{"compound": "Y2Ti2O5S2", "space_group": "I4/mmm, No. 139", "method": "r2SCAN", "compression modulus [GPa]": 142}
{"compound": "Sc3ZrN4", "space_group": "R-3m", "method": "r2SCAN", "ρ(300 K) for 8 nm × 8 nm wire (r2SCAN, SOC-corrected where applicable) [micro-ohm cm]": 36.8, "Drude relaxation time at 300 K (r2SCAN, with any spin-orbit correction) [fs]": 12.7, "electron-phonon resistivity at 77 K in the Ziman approximation [micro-ohm cm]": 1.02, "unscreened plasma frequency (r2SCAN, spin-orbit corrected where applicable) [eV]": 4.24, "phonon-limited TCR at 300 K (r2SCAN, including any SOC correction) [% per K]": 0.488, "maximum-to-minimum directional resistivity ratio from r2SCAN with any spin-orbit coupling correction": 1.87}
{"compound": "Ag2CdBr5", "space_group": "Cmcm, No. 63", "method": "r2SCAN+rVV10", "ΔH_f [eV atom⁻¹]": -0.6}
{"compound": "RhPt5Cu2", "space_group": "Pbam, No. 55", "method": "r2SCAN", "ρλ along the worst axis [×10⁻¹⁶ Ω m²]": 8.93}
{"compound": "Ti3S", "space_group": "Cmcm, No. 63", "method": "PBEsol", "mean density of states in a window of roughly ±0.4 eV centred on E_F [states/eV per atom]": 0.826}
{"compound": "CoMnCrO4", "space_group": "P4122", "system": "at 300 K", "method": "r2SCAN+U", "lattice contribution to the thermal conductivity parallel to a [W/mK]": 33, "LTC along the b-axis [W/mK]": 33, "c-axis lattice thermal conductivity [W/mK]": 32}
{"compound": "amorphous Si13.3Nb10.1Ge8.2O68.4", "method": "r2SCAN+rVV10", "remark": "a learned potential made the glass; the cells have voids; this method failed its lab check; its conductivities tend to be low", "κ_AF at 100 K [W/mK]": 0.374, "κ_AF at 150 K [W/mK]": 0.487, "κ_AF at 200 K [W/mK]": 0.560, "κ_AF at 250 K [W/mK]": 0.612, "κ_AF at 400 K [W/mK]": 0.704, "κ_AF at 500 K [W/mK]": 0.738}
{"compound": "K2Tl2SnO6", "space_group": "C2/m, No. 12", "method": "HSE06", "calculated energy gap [eV]": 2.5}
{"compound": "Hf2(CN2)N2", "space_group": "P-3m1, No. 164", "system": "Hf(i)", "method": "HSE06", "(4+/2+) CTL above the VBM [eV]": 1.44, "(4+/2+) CTL below the CBM [eV]": 2.10, "(2+/0) CTL above the VBM [eV]": 1.99, "(2+/0) CTL below the CBM [eV]": 1.55, "acceptor ionization energy (0/-) [eV]": 2.92, "(0/-) CTL below the CBM [eV]": 0.63}
{"compound": "TaPd", "space_group": "P4/nmm, No. 129", "system": "biaxially strained by +3% in the (001) plane", "method": "OFR2", "calculated energy gap [eV]": 0.0}
{"compound": "Li4Ca2MgSi2N6", "space_group": "C2/m, No. 12", "method": "r2SCAN", "strongest IR peak position [cm⁻¹]": 812, "I_IR of the strongest band [km/mol]": 2233, "total intensity of the IR-active modes [km/mol]": 13245, "highest longitudinal-optic (LO) polar mode frequency [cm⁻¹]": 932}
{"compound": "NiPt6Al", "space_group": "Fmmm", "method": "r2SCAN", "logarithmic derivative of the magnetic moment with respect to volume": 0.96, "bulk modulus −V(∂P/∂V) [GPa]": 242}
{"compound": "YFe2", "space_group": "I41/amd", "method": "r2SCAN", "average volume per atom [Å^3/atom]": 17}
{"compound": "rock-salt MnO", "space_group": "Fm-3m", "measured": "formation enthalpy = -385.1 kJ/mol (cubic, 298 K)", "method": "revPBE", "ΔH_f [eV atom⁻¹]": -1.2}
{"compound": "CsTl2ScCl6", "space_group": "R-3, No. 148", "method": "r2SCAN+rVV10", "calculated energy gap [eV]": 4.0}
{"compound": "Rb8CrMo7Sb8O48", "space_group": "Cm, No. 8", "method": "r2SCAN", "average volume per atom [Å^3/atom]": 15}
{"compound": "Y2ZnSi2", "space_group": "C2/m, No. 12", "method": "r2SCAN", "DOS(E_F) [per eV per atom]": 0.54}
{"compound": "CsErSiS4(001) surface", "space_group": "P212121, No. 19", "system": "Cs-terminated, with S beneath, from the bulk band edges", "method": "HSE06", "remark": "4f levels left out", "CBM depth below vacuum [eV]": 0.3}
{"compound": "C2H10CdCl4N2", "space_group": "P21/c, No. 14", "method": "r2SCAN+rVV10", "average QTAIM charge of N [e]": -1.14, "average QTAIM charge of H [e]": 0.33, "average QTAIM charge of Cd [e]": 1.22, "average QTAIM charge of C [e]": 0.29, "average QTAIM charge of Cl [e]": -0.70}
{"compound": "CaRhPdGe2", "space_group": "I-4m2, No. 119", "method": "r2SCAN", "DOS(E_F) [per eV per atom]": 0.53}
{"compound": "EuC2O2N2", "space_group": "R3c, No. 161", "method": "r2SCAN", "electron effective mass m* [m₀]": 3.60}
{"compound": "TiRu2Pt", "space_group": "P4/mmm, No. 123", "method": "PBEsol", "average volume per atom [Å^3/atom]": 14}
{"compound": "ScPd2In7", "space_group": "I4/mmm", "method": "r2SCAN", "first-neighbor distance r(Pd–In) [Å]": 2.72, "smallest indium–indium separation d_min [Å]": 3.15, "first-neighbor distance r(Sc–In) [Å]": 3.16}
{"compound": "FrNS3", "space_group": "R3m, No. 160", "method": "PET-MAD-S 1.6 (machine-learned potential)", "frequency of the lowest Γ-point optical mode (negative values denote imaginary frequencies) [cm⁻¹]": 72.97}
{"compound": "Tc3Pt", "space_group": "P63/mmc", "method": "r2SCAN", "Fermi-level DOS including spin-orbit effects [per eV per atom]": 0.35}
{"compound": "EuCuTeO6", "space_group": "P-31c", "method": "r2SCAN", "modulus of the Eu atomic spin moment with SO coupling [Bohr magnetons]": 5.97, "modulus of the Cu atomic spin moment with SO coupling [Bohr magnetons]": 1.01}
{"compound": "MgBe5S2Te4", "space_group": "P3m1", "system": "-3% uniaxial strain along [0001]", "method": "HSE06", "avg. transverse strain ε_T [%]": 0.663}
{"compound": "Na3MnRh3S8", "space_group": "R-3m, No. 166", "method": "r2SCAN shifted to the HSE06 gap", "n(E ⊥ c) at 589 nm": 4.11, "index of refraction for c-polarized light (589 nm)": 2.83}
{"compound": "Bi2WO4(TeO3)2", "space_group": "C2/c, No. 15", "system": "Co(Te)", "method": "r2SCAN+rVV10 with HSE06 band edges", "remark": "further charges may be stable", "no-phonon line energy for hole trapping by the defect in charge state -2 [eV]": 2.12, "E_rel (h⁺ capture at q = -2) [eV]": 0.79, "avg. phonon energy (h⁺ capture at q = -2) [meV]": 61, "lower bound to the Huang-Rhys S factor for hole capture at a centre in charge state -2": 13.0, "classical hole capture barrier from the configuration coordinate diagram (initial charge -2) [eV]": 0.55, "emission peak energy for radiative hole capture in charge state -2 [eV]": 1.33}
{"compound": "Y3ZnC3", "space_group": "Pmma, No. 51", "method": "r2SCAN+rVV10", "400–700 nm absorption cross section per volume of a sphere in water in the small-particle limit [μm²/μm³]": 21, "700–1350 nm absorption cross section per volume of a sphere in water in the small-particle limit [μm²/μm³]": 9.9}
{"compound": "Pb2Cd2S3Te", "space_group": "Pm, No. 6", "system": "under uniaxial strain of +3% in the [010] direction", "method": "PBEsol", "frequency of the lowest Γ-point optical mode (negative values denote imaginary frequencies) [cm⁻¹]": 22.28, "mean clamped-ion dielectric constant": 9.225, "n_∞ (orientational average)": 3.037}
{"compound": "Mg3(BO3)2", "space_group": "Pnnm", "system": "F on O's site, site 8h at 0.2 0.7 0.36", "method": "HSE06", "(+/-) CTL above the VBM [eV]": 4.98, "(+/-) CTL below the CBM [eV]": 2.29}